Simulation summary

| Crystal | Symmetry | Theory | Result |
|---|---|---|---|
| Zr$_{3}$Hf$_{2}$N$_{4}$ | #164 | DFT (PBEsol) | volume of the conventional unit cell (Z = 1) 116.5 Å³; volume per atom 12.95 Å³ |
| VTlAsO$_{6}$ | #5 | DFT (r2SCAN) | unit-cell volume 203.4 Å³; number of formula units Z 2; volume per atom 11.30 Å³ |
| Sn$_{3}$PdSr | #107 | DFT (r2SCAN) | unit cell volume (Z = 2) 263.4 Å³; volume per atom 26.34 Å³ |
| YSeF | P63/mmc | hybrid DFT (HSE06) | unit cell volume (12 atoms) 257.1 Å³; volume per atom 21.43 Å³ |
| GaCdNi$_{4}$Ti$_{2}$ | #123 | HSEsol | volume of the conventional unit cell 102.5 Å³; number of atoms in the cell 8; volume per atom 12.82 Å³ |
| Pd$_{8}$W | #139 | DFT (PBEsol) | unit cell volume 262.2 Å³; number of formula units Z 2 |
| Pr17Dy6YO36 | P1 | DFT (r2SCAN) | cell volume 1015 Å³; number of formula units Z 1 |
| Mn$_{3}$ScP$_{3}$ | #162 | r2SCAN+rVV10 | unit cell volume 253.0 Å³; number of formula units Z 2; volume per atom 18.07 Å³ |
| MoMnTaP$_{3}$ | #146 | DFT (PBE) | unit cell volume (hexagonal axes, Z = 3) 258.0 Å³ |
| InLiS$_{2}$ | #166 | DFT (r2SCAN) | volume of the conventional unit cell (hexagonal axes, Z = 3) 225.8 Å³ |
| ScAg8 | I4/mmm | DFT (r2SCAN) | unit cell volume 318.8 Å³; number of formula units Z 2 |
| YInO3 | Pnma | DFT (r2SCAN) | unit cell volume 258.6 Å³; number of atoms in the cell 20; volume per atom 12.93 Å³ |
| Hf$_{5}$SnN$_{8}$ | #166 | MACE-MPA-0 (machine-learned potential) | volume of the unit cell (hexagonal axes, 42 atoms) 555.5 Å³; volume per atom 13.23 Å³ |
| α-PtO$_{2}$ | #164 | vdW-DF-C09 | unit-cell volume 33.27 Å³; number of formula units Z 1 |
| InPdZr | #189 | r2SCAN+rVV10 | unit cell volume (Z = 3) 172.9 Å³ |
| WVO$_{4}$ | #7 | DFT (PBE) | conventional cell volume (12 atoms) 122.7 Å³ |